First-principles data

DFT-r2SCAN run on tetragonal ZnGeAs2 in P-4m2, neutral point defect V_Ge, Ge-rich chemical potentials (remark: ends as As on Ge's site beside a vacancy of As) finished: unrelaxed defect formation energy = 3.40 eV
r²SCAN+rVV10 run on monoclinic ScSb3S6 in P21/m, neutral point defect V_S, 2e site (0.11, 0.25, 0.43), under S-rich conditions finished: unrelaxed defect formation energy = 2.12 eV, ΔM_tot = 0.0 Bohr magnetons
DFT-r2SCAN run on Fe4CoAl2 in R-3m, neutral Fe vacancy, site 6c at 0 0 0.43, Fe-rich finished: unrelaxed defect formation energy = 1.43 eV, ΔM_tot = -1.7 Bohr magnetons
DFT-r2SCAN run on orthorhombic Ba3Sc(CO3)F7 in Cmcm, neutral point defect V_O, Wyckoff site 8g, x = 0.1, y = 0.59, z = 0.25, oxygen-rich environment finished: unrelaxed defect formation energy = 5.06 eV, ΔM_tot = 0.0 Bohr magnetons
DFT-r2SCAN run on cubic CoNi3Si8 in Pm-3m, neutral point defect V_Ni, Ni-rich chemical potentials finished: unrelaxed defect formation energy = 3.26 eV, ΔM_tot = 0.0 Bohr magnetons
DFT-r2SCAN run on eta-Nb3Fe3N in Fd-3m, neutral Fe vacancy, site 16c at 0 0 0, Fe-rich finished: unrelaxed defect formation energy = 2.49 eV, ΔM_tot = -4.4 Bohr magnetons
DFT-r2SCAN run on tetragonal Sc2SnO2 in I4/mmm, neutral point defect V_O, O-rich chemical potentials finished: unrelaxed defect formation energy = 6.23 eV, ΔM_tot = 0.0 Bohr magnetons
DFT-r2SCAN run on tetragonal MgZrN2 in I41/amd, neutral point defect V_Mg, Mg-rich chemical potentials finished: unrelaxed defect formation energy = 6.65 eV